Simulation summary

Task: estimate the r2SCAN result for Ca₃In₂Si₃O₁₂ (space group Ia3̄d) (at 600 K).
Answer: cutoff frequency for 50% of the phonon heat transport 62 cm^-1 and cutoff frequency for 90% of the phonon heat transport 226 cm^-1

Q: What does r2SCAN give for Ba₆IrPt₂ (space group R3̄)?
A: The average QTAIM atomic volume of Ba is 43.9 Å^3, the average QTAIM atomic volume of Ir is 45.9 Å^3 and the average QTAIM atomic volume of Pt is 43.7 Å^3.

Task: estimate the r2SCAN result for L12 CrPt3 (space group Pm-3m) (at 300 K).
Answer: median mean free path of heat carriers 17 nm, median group velocity of heat-carrying phonons 2.0 km/s and κ-weighted median phonon relaxation time 8.4 ps

Q: What does r2SCAN give for TiAl₁₄ (space group P4₂/mnm)?
A: The hyperbolic bandwidth is 0.00 eV and the mean imaginary dielectric constant ε₂ due to interband transitions at wavelengths of 800 to 2500 nm is 120.

Task: estimate the r2SCAN result for CuWO₄ (space group P2₁/c).
Answer: W–O nearest-neighbor distance 1.83 Å and Cu–O nearest-neighbor distance 1.86 Å

Task: estimate the r2SCAN+rVV10 result for Cs2Pu2Cl7 (space group Cmmm).
Answer: Pu–Cl nearest-neighbor distance 2.86 Å and Cs–Cl nearest-neighbor distance 3.33 Å

Q: What does r2SCAN with HSE06 band edges give for a substitutional Fe impurity at the Ta site in B-Ta₂O₅?
A: The number of singly occupied orbitals in the +1 charge state is 4, the number of singly occupied orbitals in the 0 charge state is 3, the number of singly occupied orbitals in the -1 charge state is 4, the number of singly occupied orbitals in the -2 charge state is 5 and the number of singly occupied orbitals in the -3 charge state is 4.

Task: estimate the r2SCAN result for Gd₃AgSnS₇ (space group P6₃).
Answer: silver 4d occupation number per atom 9.8, Ag 4d-band center vs. VBM (occupied states) -3.58 eV, gadolinium 5d occupation number per atom 1.8, gadolinium 4f occupation number per atom 7.1, Gd 4f-band center vs. VBM (occupied states) -4.70 eV and tin 5s occupation number per atom 1.2

Q: What does r2SCAN give for HfZn₂Ge (space group P4/mmm)?
A: The germanium 4p occupation number per atom is 3.3 and the DOS-weighted average of E − EF over occupied Ge 4p states is -4.15 eV.

Q: What does HSE06 give for WAlN2 (space group P3m1) (remark: without LO-TO splitting)?
A: The maximum zone-center phonon frequency (no LO-TO splitting) is 802 cm^-1.

Task: estimate the r2SCAN result for CaZn₂Al₂Ge₂ (space group P6̄m2).
Answer: net spin moment 0.00 μ_B/atom

Task: estimate the r2SCAN result for AgScV₂O₇ (space group C2).
Answer: elastic modulus c46 12.8 GPa

Task: estimate the DD-r2SCANH with spin-orbit coupling result for ordered Ba₀.₅Ca₀.₅I₂ (space group P2/c).
Answer: DD-r2SCANH minimum direct gap minus fundamental gap 0.03 eV

Task: estimate the r2SCAN result for Sr₂Ca₆Ir (space group Fm3̄m).
Answer: CIE 1976 lightness 80, color coordinate a* -2, CIELAB b* (+ yellow, − blue) 8 and C* value in CIELAB color space 8

Task: estimate the PBEsol result for ScHfAl4 (space group F-43m).
Answer: Poisson's ratio from the Hill-averaged bulk and shear moduli 0.175, vL (polycrystal) 6.584 km/s, transverse elastic wave velocity in the polycrystal 4.131 km/s and θD from the mean sound velocity 523.7 K

Task: estimate the r2SCAN result for orthorhombic FeS₂ (at 300 K).
Answer: cubic force at classical thermal amplitudes (% of harmonic) 10, 100 × τ_4ph⁻¹/τ_total⁻¹ for heat-carrying modes 7 and tunnelling contribution as a percentage of thermal conductivity 0.00

Task: estimate the HSE06 with spin–orbit coupling result for electron transport in C₄H₁₀CuIN₂ (space group C2/m).
Answer: thermopower S with 1e+18 carriers/cm³ at 900 K -599 μV K⁻¹, thermopower S with 1e+19 carriers/cm³ at 900 K -402 μV K⁻¹, thermopower S with 1e+20 carriers/cm³ at 900 K -213 μV K⁻¹ and thermopower S with 1e+21 carriers/cm³ at 900 K -80 μV K⁻¹

Q: What does r2SCAN give for CuAuF4 (space group P-1) (at 300 K)?
A: The intragrain lattice thermal conductivity along a for a grain size of 100 nm is 0.81 W/(m·K), the intragrain lattice thermal conductivity along b for a grain size of 100 nm is 1.2 W/(m·K) and the κL along c in a single 100 nm grain is 1.8 W/(m·K).

Task: estimate the r2SCAN result for ScZr₅Rh₆ (space group Cmmm).
Answer: computed bandgap energy 0.00 eV

Q: What does HSE12+SOC give for Zn₂SbTi₃O₈ (space group R3̄m) (-1% biaxial strain in the (10-10) plane)?
A: The computed bandgap energy is 0.00 eV.

Q: What does r2SCAN+U give for DyCrO₃ (space group Pnma) (at 600 K)?
A: The median mean free path of heat carriers is 38 nm, the median group velocity of heat-carrying phonons is 3.1 km/s and the κ-weighted median phonon relaxation time is 11 ps.

Task: estimate the r2SCAN with spin–orbit coupling result for electrons in CuSi2P3 (space group Cc) (remark: The undoped crystal's own electrons and holes change the coefficient by 10 μV/K or more up to 10¹⁸ per cm³ at 600 K and up to 10¹⁹ at 900 K, and the second set's often at heavier doping and lower temperature too. Those values hang on the gap, and on giving electrons and holes the same relaxation time. r2SCAN usually makes a gap too narrow. HSE06 gives these bands a gap of 0.98 eV).
Answer: thermopower S with 1e+18 carriers/cm³ at 600 K -398 μV K⁻¹, thermopower S with 1e+19 carriers/cm³ at 600 K -378 μV K⁻¹, thermopower S with 1e+20 carriers/cm³ at 600 K -202 μV K⁻¹ and thermopower S with 1e+21 carriers/cm³ at 600 K -74 μV K⁻¹

Q: What does r2SCAN give for LaAuAl₄Si₂ (space group R3̄m)?
A: The average QTAIM atomic volume of La is 23.3 Å^3, the average QTAIM atomic volume of Au is 38.7 Å^3, the average QTAIM atomic volume of Al is 8.2 Å^3 and the average QTAIM atomic volume of Si is 34.3 Å^3.

Q: What does HSE06 give for Ag₅In (space group C2/m)?
A: The volume is 18.4 Å³/atom.

Task: estimate the r2SCAN+U result for NaZnVCl₆ (space group P3̄1c).
Answer: energy above the convex hull 22 meV per atom and volumetric mass density 2.82 g/cm3

Q: What does r2SCAN give for AcCrO₄Br (space group C2/m)?
A: The chromium electric field gradient (Vzz) is 3.08 ×10²¹ V/m², the Cr quadrupolar asymmetry parameter ηQ is 0.23, the abs(CQ) for Cr is 11.2 MHz, the frequency of the uppermost Cr NQR line is 5.64 MHz, the actinium electric field gradient (Vzz) is 2.52 ×10²¹ V/m² and the Ac quadrupolar asymmetry parameter ηQ is 0.34.

Q: What does r2SCAN give for Ba₈Ca₃ (space group C2/m)?
A: The atomization energy per atom is 2.04 eV atom⁻¹ and the volumetric mass density is 3.10 g/cm3.

Q: What does r2SCAN give for LaRhAu (space group Pmma)?
A: The lanthanum electric field gradient (Vzz) is 3.88 ×10²¹ V/m², the La quadrupolar asymmetry parameter ηQ is 0.95, the abs(CQ) for La is 19.3 MHz, the frequency of the uppermost La NQR line is 3.74 MHz and the rhodium electric field gradient (Vzz) is 4.11 ×10²¹ V/m².

Task: estimate the r2SCAN result for LuNi₂SiH (space group Cmcm).
Answer: interband part of Im ε(ω) at a photon energy of 3 eV 12 and interband part of Im ε(ω) at a photon energy of 5 eV 7.1

Task: estimate the r2SCAN result for Nb₄FeBi₂ (space group I4/mcm).
Answer: niobium electric field gradient (Vzz) 7.04 ×10²¹ V/m², Nb quadrupolar asymmetry parameter ηQ 0.77, abs(CQ) for Nb 54.5 MHz, frequency of the uppermost Nb NQR line 8.63 MHz, iron electric field gradient (Vzz) -1.18 ×10²¹ V/m² and Fe quadrupolar asymmetry parameter ηQ 0.00

Task: estimate the r2SCAN result for BaPdO3 (space group P63cm).
Answer: static dielectric constant ε0 14.3

Task: estimate the SevenNet-0 (machine-learned potential) result for CsKNb₂N₄ (space group F4̄3m).
Answer: Γ-point frequency of the computational cell's topmost phonon branch 1048 cm^-1